Simulation summary

- tetragonal K₂CoSnO₄ (I-4): HSE06 largest sphere-integrated Co moment magnitude 2.52 μB
- junction between CdMgS (Cd fraction 0.125) and MgSSe (Se fraction 0.0625) on GaAs(001): HSE06+SOC E_c(MgS₀.₉₃₇₅Se₀.₀₆₂₅) - E_c(Cd₀.₁₂₅Mg₀.₈₇₅S) 0.265 eV, E_v(Cd₀.₁₂₅Mg₀.₈₇₅S) - E_v(MgS₀.₉₃₇₅Se₀.₀₆₂₅) 0.033 eV, computed bandgap of Cd₀.₁₂₅Mg₀.₈₇₅S 4.050 eV, computed bandgap of MgS₀.₉₃₇₅Se₀.₀₆₂₅ 4.348 eV
- monoclinic Pt₃S₄TeSe (Cm): rVV10 Voigt–Reuss–Hill shear modulus 28.27 GPa, Young's modulus (Voigt–Reuss–Hill average) 70.64 GPa, max. Γ phonon freq. (computed cell) 305.6 cm-1, ΔH_mix relative to Pt₃S₄Te₂ (C2/m) and Pt₃S₄Se₂ (C2/m) 2.419 meV atom⁻¹, Poisson's ratio (Hill) 0.249, isotropic aggregate V_P 3.251 km s⁻¹
- Sb₂Te(0001) (P-3m1)/Bi₂O₂Se(103) (I4/mmm): r2SCAN+rVV10 minimum atom–atom distance between film and substrate 3.15 angstrom
- tetragonal LaCo₂SnSb (P4/nmm), Sb-121 Mossbauer data: r2SCAN isomer shift (IS) at the Sb site relative to InSb 2.29 mm/s, Sb quadrupole coupling constant 0.42 mm/s, main component V_zz of the EFG tensor at Sb -0.95 ×10²¹ V/m², η_Q(Sb) 0.00
- rhombohedral Hf₂MoAl₃ (R-3m): r2SCAN wavelength of the dip in R(λ) 480 nm, reflectivity at the dip wavelength 46 %
- Mg3SbP (P21/m): r2SCAN+rVV10 formation energy per atom -0.60 eV atom⁻¹
- PdC6N4H8Cl2 (P-1): r2SCAN+rVV10 hole effective mass along [100] 1.7 m_e, hole effective mass at 2° from the b axis 16 m_e
- monoclinic lanthanum vanadate (P2₁/c), conduction-band electrons: HSE06+SOC thermopower at 900 K for a doping level of 1e+18 cm⁻³ -839 μV/K, thermopower at 900 K for a doping level of 1e+19 cm⁻³ -641 μV/K, thermopower at 900 K for a doping level of 1e+20 cm⁻³ -442 μV/K, thermopower at 900 K for a doping level of 1e+21 cm⁻³ -244 μV/K
- rhombohedral Zr₂BiAs (R-3m): r2SCAN average QTAIM atomic volume of Zr 15.8 Å³, average QTAIM atomic volume of Bi 35.0 Å³, average QTAIM atomic volume of As 26.7 Å³
- VCrP2 (P-3m1): r2SCAN shortest Cr–P bond length 2.41 angstrom, shortest V–P bond length 2.44 angstrom
- monoclinic Co₃Ni₄Ir (C2/m): r2SCAN Co 3d projected DOS at the Fermi level (states/eV per Co atom) 0.92, Ni 3d projected DOS at the Fermi level (states/eV per Ni atom) 0.89, Ir 5d projected DOS at the Fermi level (states/eV per Ir atom) 0.80
- hexagonal Hf₆CoZn₂ (P-62m): r2SCAN net spin moment μ_S from a spin-orbit calculation 0.66 μB per formula unit
- La2Pt4P3 (I-4m2): r2SCAN main component V_zz of the EFG tensor at La 3.81 ×10²¹ V/m², η_Q(La) 0.52, La NQCC (absolute value) 19.0 MHz, max. NQR freq. (La) 3.96 MHz
- alpha-zirconium nitride bromide, evaluated at temperature T = 300 K: r2SCAN+rVV10 median v_g of heat-carrying phonons along the direction of lowest κ 1.5 km s⁻¹, median lifetime of phonons carrying heat along the worst-conducting direction 29 ps
- NbO2 (C2/m): r2SCAN product of resistivity and electron mean free path along the least favourable axis 447 ×10⁻¹⁶ Ω m²